C10H5F4MnO2 (No. 2); r2SCAN+rVV10; unit-cell volume (44 atoms): 465.5 Å³
NdBN2 (No. 167); r2SCAN; conventional cell volume (hexagonal axes): 886.3 Å³; number of formula units Z: 18; volume per atom: 12.31 Å³
VMnK2F8 (No. 13); PBE+U; unit cell volume: 367.4 Å³; number of formula units Z: 2
Cd2MgZnTe4 (P2221); PBEsol; volume of the conventional unit cell: 517.0 Å³; number of formula units Z: 2
beta-MgCl2 (No. 164); LDA; cell volume V: 62.47 Å³; number of formula units Z: 1
Ni2Pt3Co3 (No. 71); PBEsol; volume of the conventional unit cell: 197.5 Å³; number of formula units Z: 2
WNbTa2S6 (No. 146); PBEsol; cell volume V (hexagonal axes, Z = 3): 514.2 Å³; volume per atom: 17.14 Å³
C29H4 (No. 2); r2SCAN; cell volume V (Z = 2): 572.9 Å³
Sn2Cu2Ca (No. 12); HSE06; volume of the unit cell: 214.5 Å³; number of atoms in the cell: 10
TaNb6Ru7 (C2/m); r2SCAN; unit cell volume: 443.2 Å³; number of atoms in the cell: 28
In8Bi2AsP3 (Pm); PET-MAD-S 1.6 (machine-learned potential); volume of the unit cell: 353.5 Å³; number of formula units Z: 1
NiRhCr5V (No. 25); PBEsol; unit-cell volume: 93.54 Å³; number of atoms in the cell: 8
IrNi2Y2 (No. 15); r2SCAN; volume of the conventional unit cell (20 atoms): 357.2 Å³
NiKCsCl5 (No. 44); r2SCAN50; volume of the unit cell (16 atoms): 492.1 Å³; volume per atom: 30.75 Å³
Sn3In3Cu4Sb2 (No. 8); MACE-MPA-0 (machine-learned potential); cell volume V: 555.6 Å³; number of formula units Z: 2; volume per atom: 23.15 Å³
HfPd3 (Pm-3m); HISS; unit cell volume: 62.89 Å³; number of formula units Z: 1
MnAgK2Cl6 (No. 12); r2SCAN+U+rVV10; volume of the unit cell (Z = 2): 492.0 Å³; volume per atom: 24.60 Å³
Hg3PbSe3Te (No. 25); HSE06; unit cell volume (8 atoms): 267.9 Å³
ilmenite-type CuVO3 (R-3); r2SCAN+rVV10; volume of the unit cell (hexagonal axes, 30 atoms): 292.5 Å³
CaH2 (No. 129); r2SCAN+rVV10+SOC; cell volume V (Z = 2): 71.85 Å³
HgCdSn3Se5 (No. 8); PBE; volume of the conventional unit cell: 531.2 Å³; number of formula units Z: 2
Ti2TaS2Se4 (No. 8); r2SCAN+D3(BJ); volume of the unit cell: 379.6 Å³; number of formula units Z: 2; volume per atom: 21.09 Å³
Ba2CuIr3O12 (P-1); r2SCAN+U; unit cell volume (18 atoms): 233.1 Å³; volume per atom: 12.95 Å³
PbSi4C5 (No. 160); GFN1-xTB (tight binding); volume of the unit cell (hexagonal axes, Z = 3): 369.7 Å³